Crystal, Space group, System, Method, Remark, Result
Cs5In(P2Se6)2, P4_2/m, -, r2SCAN+rVV10 shifted to the HSE06 gap, -, refractive index at long wavelengths 2.25; electronic permittivity 5.08; refractive index at 589 nm 2.41; birefringence at long wavelengths 0.032; birefringence at 589 nm 0.050; onset of direct absorption at 1 per μm 2.73 eV
RbAlF4, P4/mmm, electrons, r2SCAN + spin-orbit coupling, -, Seebeck coefficient at 600 K (doping 1e+18 per cm³) -496 μV/K; Seebeck coefficient at 600 K (doping 1e+19 per cm³) -300 μV/K; Seebeck coefficient at 600 K (doping 1e+20 per cm³) -126 μV/K
Ag2NiAu, P4/mmm, pressurized to 4.5 GPa, TPSS, "doubtful: the average over energy may be far from the value at the Fermi level itself, and can even change the other way", density of states within about 0.2 eV of the Fermi level 0.605 states/eV per atom
(20-1) Cu2ZrTe2Se surface, C2/m, "Se-terminated, with Te beneath", r²SCAN, -, tensile surface stress averaged over directions 0.4 N/m